At the r2SCAN level, Na6PtGe2 (#166) shows an electrons per atom (filled shells, Pt 5d) of 9.2, a band centre from the Fermi level (filled shells, Pt 5d) of -2.74 eV, an electrons per atom (filled shells, Ge 4s) of 1.6, a band centre from the Fermi level (filled shells, Ge 4s) of -7.96 eV, an electrons per atom (filled shells, Ge 4p) of 3.6 and a band centre from the Fermi level (filled shells, Ge 4p) of -1.52 eV.
At the LAK level, Al4PAsSb2 (#121) (remark: doubtful: it includes the strain energy of another functional's geometry) shows a formation energy of -0.4 eV per atom.
According to SevenNet-0 (machine-learned potential), ordered Cs2.5K0.5As (#187) has a lowest optical phonon at the zone centre (negative if imaginary) of 25.37 cm⁻¹.
According to rSCAN, Ta4N5 (I4/m) has a density of states within about 0.4 eV of the Fermi level of 0.177 states/eV per atom.